Calculated properties

Q: What does DFT-r2SCAN give for ordered Hf0.5Zr0.5PtCuIn (space group P-4m2, #115)?
A: The energy above hull is 37 meV/atom, the cohesive energy is 5.14 eV/atom, the states at Fermi level is 0.34 per eV per atom, the unenhanced Sommerfeld coefficient is 3.20 mJ/(mol K²), the density is 12.34 g/cm³ and the formation energy with spin-orbit coupling is -0.638 eV/atom.

Task: estimate the PBEsol+DMFT result for LaPdNi4 (space group Cmmm).
Answer: electronic heat capacity coefficient γ 44.226 mJ/(mol K²)

Task: estimate the PBEsol+DMFT result for SrNi2Ge2 (space group Fmmm, #69).
Answer: electronic heat capacity coefficient γ 8.515 mJ/(mol K²)

Q: What does DFT-r2SCAN give for Ca3YMg4 (space group P4/mmm)?
A: The energy above hull is 16 meV/atom, the cohesive energy is 2.24 eV/atom, the states at Fermi level is 0.73 per eV per atom, the unenhanced Sommerfeld coefficient is 13.84 mJ/(mol K²) and the density is 2.10 g/cm³.

Task: estimate the DFT-r2SCAN result for YCo5Ge3 (space group Cmcm, #63).
Answer: energy above hull 82 meV/atom, cohesive energy 4.63 eV/atom, states at Fermi level 0.47 per eV per atom, unenhanced Sommerfeld coefficient 9.90 mJ/(mol K²) and density 7.62 g/cm³

Q: What does DFT-r2SCAN give for Ce5SmN6 (space group C2/m, #12)?
A: The energy above hull is 1 meV/atom, the states at Fermi level is 0.87 per eV per atom, the unenhanced Sommerfeld coefficient is 24.6 mJ/(mol K²), the density is 7.93 g/cm³ and the net moment without the 4f moments of Sm is 3.28 μB per formula unit.

Task: estimate the DFT-r2SCAN result for TaRuOsAl (space group F-43m, #216).
Answer: energy above hull 0.0 meV/atom, cohesive energy 7.24 eV/atom, states at Fermi level 0.018 per eV per atom, unenhanced Sommerfeld coefficient 0.16 mJ/(mol K²), density 14.13 g/cm³ and formation energy with spin-orbit coupling -0.746 eV/atom

Task: estimate the r2SCAN, harmonic result for Cd2Ge2As3N (space group C2, #5).
Answer: ratio of the lowest phonon gap's upper edge to its lower (1 if there is no gap) by r2SCAN 1.03, zero-point energy by r2SCAN 37.2 meV per atom and vibrational entropy at 298 K by r2SCAN 267.2 J/(mol K)

Q: What does DFT-r2SCAN give for Co4MnS8 (space group C2/m)?
A: The isochoric heat capacity (50 K) is 38 J/(mol K), the isochoric heat capacity (100 K) is 131 J/(mol K), the isochoric heat capacity (200 K) is 246 J/(mol K), the isochoric heat capacity (298 K) is 285 J/(mol K), the isochoric heat capacity (600 K) is 313 J/(mol K) and the isochoric heat capacity (1000 K) is 320 J/(mol K).

Q: What does DFT-r2SCAN give for TiCoIr2 (space group P4/mmm, #123)?
A: The energy above hull is 38 meV/atom, the cohesive energy is 6.52 eV/atom, the states at Fermi level is 0.73 per eV per atom, the unenhanced Sommerfeld coefficient is 6.88 mJ/(mol K²), the density is 15.08 g/cm³ and the formation energy with spin-orbit coupling is -0.603 eV/atom.

Task: estimate the r2SCAN+rVV10 result for PbEu2S3 (space group P-3m1, #164).
Answer: energy above hull 18 meV/atom, cohesive energy 4.72 eV/atom, states at Fermi level 0.10 per eV per atom, unenhanced Sommerfeld coefficient 1.44 mJ/(mol K²), density 6.57 g/cm³ and formation energy with spin-orbit coupling -1.828 eV/atom

Task: estimate the PBEsol+DMFT result for Fe2NiSn3 (space group Cmmm, #65).
Answer: electronic heat capacity coefficient γ 80.16 mJ/(mol K²)